First-principles data

r2SCAN run on TiNbB2 (Amm2) finished: reflectivity (450 nm) = 44 %, reflectivity (550 nm) = 48 %, reflectivity (633 nm) = 51 %, reflectivity (650 nm) = 52 %